DFT results

With AM05, we obtain for CsCl-type FeV a unit cell volume of 22.73 Å³ and a number of formula units Z of 1.